DFT results

Sc3IrAg2 (space group Cmmm) was studied in r²SCAN, where its distance to the convex hull equals 9 meV/atom, its energy of cohesion equals 4.72 eV per atom, its total DOS at the Fermi energy equals 0.59 per eV per atom, its bare Sommerfeld coefficient equals 8.40 mJ/(mol K²), its mass per unit volume equals 8.02 g/cm^3 and its E_form (SOC) equals -0.564 eV per atom.
Within r²SCAN, BaSr₂Au₄ (space group #122) is found to have a distance to the convex hull of 70 meV/atom, an energy of cohesion of 3.52 eV per atom, a total DOS at the Fermi energy of 0.40 per eV per atom, a bare Sommerfeld coefficient of 6.65 mJ/(mol K²), a mass per unit volume of 8.80 g/cm^3 and an E_form (SOC) of -0.728 eV per atom.
Within r²SCAN, FeCoIrAl (space group #216) is found to have a distance to the convex hull of 71 meV/atom, an energy of cohesion of 5.58 eV per atom, a total DOS at the Fermi energy of 0.15 per eV per atom, a bare Sommerfeld coefficient of 1.44 mJ/(mol K²), a mass per unit volume of 10.93 g/cm^3 and an E_form (SOC) of -0.548 eV per atom.
Mg₃Pd₂Sn (space group #123) was studied in r²SCAN, where its distance to the convex hull equals 43 meV/atom, its energy of cohesion equals 3.28 eV per atom, its total DOS at the Fermi energy equals 0.34 per eV per atom, its bare Sommerfeld coefficient equals 4.80 mJ/(mol K²), its mass per unit volume equals 6.13 g/cm^3 and its E_form (SOC) equals -0.516 eV per atom.
KAm₂F₈ (space group #12) was studied in r²SCAN, where its distance to the convex hull equals 0.0 meV/atom, its energy of cohesion equals 4.82 eV per atom, its total DOS at the Fermi energy equals 0.78 per eV per atom, its bare Sommerfeld coefficient equals 20.4 mJ/(mol K²), its mass per unit volume equals 6.78 g/cm^3 and its E_form (SOC) equals -3.750 eV per atom.
Ti₃NbPd₂ (space group #123) was studied in r²SCAN, where its distance to the convex hull equals 54 meV/atom, its energy of cohesion equals 5.14 eV per atom, its total DOS at the Fermi energy equals 1.16 per eV per atom, its bare Sommerfeld coefficient equals 16.38 mJ/(mol K²) and its mass per unit volume equals 7.70 g/cm^3.
Within r2SCAN+rVV10, In₃Te (space group #44) is found to have a distance to the convex hull of 73 meV/atom, an energy of cohesion of 2.76 eV per atom, a total DOS at the Fermi energy of 0.31 per eV per atom, a bare Sommerfeld coefficient of 2.92 mJ/(mol K²), a mass per unit volume of 6.79 g/cm^3 and an E_form (SOC) of -0.145 eV per atom.
Within r²SCAN, Hf2NbMo3 (space group R-3m) is found to have a distance to the convex hull of 0.0 meV/atom, an energy of cohesion of 6.15 eV per atom, a total DOS at the Fermi energy of 0.52 per eV per atom, a bare Sommerfeld coefficient of 7.38 mJ/(mol K²), a mass per unit volume of 11.12 g/cm^3 and an E_form (SOC) of -0.144 eV per atom.
Within r²SCAN, LaY2Cu2Al7 (space group R-3m) is found to have a distance to the convex hull of 0.0 meV/atom, an energy of cohesion of 4.31 eV per atom, a total DOS at the Fermi energy of 0.43 per eV per atom, a bare Sommerfeld coefficient of 12.2 mJ/(mol K²) and a mass per unit volume of 4.64 g/cm^3.
La₃Pt₂Ge₄ (space group #12) was studied in r²SCAN, where its distance to the convex hull equals 0.0 meV/atom, its energy of cohesion equals 5.41 eV per atom, its total DOS at the Fermi energy equals 0.45 per eV per atom, its bare Sommerfeld coefficient equals 9.45 mJ/(mol K²), its mass per unit volume equals 8.69 g/cm^3 and its E_form (SOC) equals -1.105 eV per atom.
ScAg₅Zn₆ (space group #71) was studied in r²SCAN, where its distance to the convex hull equals 68 meV/atom, its energy of cohesion equals 2.35 eV per atom, its total DOS at the Fermi energy equals 0.33 per eV per atom, its bare Sommerfeld coefficient equals 9.4 mJ/(mol K²) and its mass per unit volume equals 8.44 g/cm^3.
Ta₄Cu₂N (space group #227) was studied in r²SCAN, where its distance to the convex hull equals 0.0 meV/atom, its energy of cohesion equals 6.84 eV per atom, its total DOS at the Fermi energy equals 0.48 per eV per atom, its bare Sommerfeld coefficient equals 7.91 mJ/(mol K²), its mass per unit volume equals 14.67 g/cm^3 and its E_form (SOC) equals -0.499 eV per atom.
Y₁₀CoAl₃ (space group #194) was studied in r²SCAN, where its distance to the convex hull equals 14 meV/atom, its energy of cohesion equals 4.29 eV per atom, its total DOS at the Fermi energy equals 0.77 per eV per atom, its bare Sommerfeld coefficient equals 25.3 mJ/(mol K²) and its mass per unit volume equals 4.47 g/cm^3.
Within r²SCAN, La₃Pt₈Sn₃ (space group #12) is found to have a distance to the convex hull of 0.0 meV/atom, an energy of cohesion of 5.80 eV per atom, a total DOS at the Fermi energy of 0.40 per eV per atom, a bare Sommerfeld coefficient of 13.2 mJ/(mol K²), a mass per unit volume of 13.05 g/cm^3 and an E_form (SOC) of -0.972 eV per atom.
Within r²SCAN, LuFe₆Ge₆ (space group #191) is found to have a distance to the convex hull of 0.0 meV/atom, an energy of cohesion of 4.48 eV per atom, a total DOS at the Fermi energy of 0.39 per eV per atom, a bare Sommerfeld coefficient of 11.8 mJ/(mol K²) and a mass per unit volume of 8.59 g/cm^3.
Within r²SCAN, Y₂Ru₃ (space group #64) is found to have a distance to the convex hull of 61 meV/atom, an energy of cohesion of 5.68 eV per atom, a total DOS at the Fermi energy of 0.59 per eV per atom, a bare Sommerfeld coefficient of 6.90 mJ/(mol K²) and a mass per unit volume of 7.99 g/cm^3.
Within r²SCAN, Ti10Sn6Sb (space group P-31m) is found to have a distance to the convex hull of 0.0 meV/atom, an energy of cohesion of 4.49 eV per atom, a total DOS at the Fermi energy of 0.56 per eV per atom, a bare Sommerfeld coefficient of 22.4 mJ/(mol K²), a mass per unit volume of 6.72 g/cm^3 and an E_form (SOC) of -0.439 eV per atom.
SrRhSn₅ (space group #123) was studied in r²SCAN, where its distance to the convex hull equals 81 meV/atom, its energy of cohesion equals 3.72 eV per atom, its total DOS at the Fermi energy equals 0.28 per eV per atom, its bare Sommerfeld coefficient equals 4.55 mJ/(mol K²), its mass per unit volume equals 7.39 g/cm^3 and its E_form (SOC) equals -0.349 eV per atom.
Mg₆RhPt₂ (space group #164) was studied in r²SCAN, where its distance to the convex hull equals 53 meV/atom, its energy of cohesion equals 3.59 eV per atom, its total DOS at the Fermi energy equals 0.42 per eV per atom, its bare Sommerfeld coefficient equals 8.82 mJ/(mol K²), its mass per unit volume equals 7.03 g/cm^3 and its E_form (SOC) equals -0.567 eV per atom.
Within r²SCAN, SrZn₂GaSi (space group #107) is found to have a distance to the convex hull of 0.0 meV/atom, an energy of cohesion of 2.85 eV per atom, a total DOS at the Fermi energy of 0.23 per eV per atom, a bare Sommerfeld coefficient of 2.75 mJ/(mol K²) and a mass per unit volume of 5.40 g/cm^3.
LaFe₉Al₂ (space group #127) was studied in r²SCAN, where its distance to the convex hull equals 129 meV/atom, its energy of cohesion equals 4.44 eV per atom, its total DOS at the Fermi energy equals 0.79 per eV per atom, its bare Sommerfeld coefficient equals 22.4 mJ/(mol K²) and its mass per unit volume equals 6.68 g/cm^3.
body-centered cubic metallic lithium (Li) was studied in r²SCAN, where its distance to the convex hull equals 0.0 meV/atom, its energy of cohesion equals 1.58 eV per atom, its total DOS at the Fermi energy equals 0.43 per eV per atom, its bare Sommerfeld coefficient equals 1.02 mJ/(mol K²) and its mass per unit volume equals 0.55 g/cm^3. In experiments on it, the cohesive energy is 38 kcal/mol (bcc), the Sommerfeld coefficient is 1.63 mJ/(mol K²) (bcc) and the density is 0.53 g/cm³.
Na₂PdBr₅ (space group #63) was studied in r2SCAN+rVV10, where its distance to the convex hull equals 51 meV/atom, its energy of cohesion equals 2.79 eV per atom, its total DOS at the Fermi energy equals 0.08 per eV per atom, its bare Sommerfeld coefficient equals 1.60 mJ/(mol K²) and its mass per unit volume equals 3.96 g/cm^3.
Sc₃Ti (space group #194) was studied in r²SCAN, where its distance to the convex hull equals 80 meV/atom, its energy of cohesion equals 4.11 eV per atom, its total DOS at the Fermi energy equals 1.19 per eV per atom, its bare Sommerfeld coefficient equals 11.24 mJ/(mol K²) and its mass per unit volume equals 3.31 g/cm^3.